Calculated properties

Compound & Symmetry & System & Theory & Remark & Surface ionization energy [eV] \\
\hline
(100)-oriented Ba$_{4}$CaPdSi$_{8}$B$_{4}$O$_{28}$ surface & Fmm2 & - & r²SCAN & - & 6.68 \\
Ba5Nb4O15 & P-3m1 & (01-11) surface, ending in O over Ba, from the bulk band edges & r²SCAN & - & 3.82 \\
SmFe3B4O12 & R32 & (01-12) surface, outermost layer a half layer of O, subsurface FeB, a half layer of O and O, from the bulk band edges & HSE & 4f levels left out & 7.57 \\
cubic BaF2 & Fm-3m & (110) surface, 10.9 Å film & r²SCAN & - & 6.68 \\
(10-10)-oriented ordered Mg$_{0.5}$Cd$_{0.5}$Te surface & P3m1 & terminated by CdTe over MgTe, from the bulk band edges & HSE & - & 6.08 \\
La2CuGaO6 & R32 & (01-18) surface & r2SCAN+U & - & 6.26 \\
C18H36La2O18S6 & P-1 & (01-1) surface, ending in H (out of CH2) over O, H (out of H2S), half a plane of H, HS (out of H2S), CH (out of CH2) and CO, from the bulk band edges & r2SCAN+rVV10 & - & 5.46 \\
(01-1)-oriented Cu$_{2}$InAlSe$_{3}$S surface & P1 & terminated by Se over In, from the bulk band edges & r²SCAN & - & 5.27 \\
MgBr$_{2}$ (magnesium bromide) & P-3m1 & (10-10) facet, terminated by Br over Mg, from the bulk band edges & r2SCAN+rVV10 & - & 7.80 \\
AgRuO$_{3}$ (silver ruthenium oxide) & R-3 & (01-12) facet, terminated by O over O, from the bulk band edges & HSE & - & 7.10 \\
(001)-oriented Ruddlesden–Popper Na$_{2}$Gd$_{2}$Ti$_{3}$O$_{10}$ surface & - & terminated by Na over O, from the bulk band edges & r²SCAN & - & 4.98 \\
Gd$_{5}$Y$_{11}$O$_{24}$ (gadolinium yttrium oxide) & P1 & (-311) facet, terminated by 3 O over 3 O, 3 O, 3 O and Gd$_{3}$Y$_{3}$, from the bulk band edges & r²SCAN & - & 5.95 \\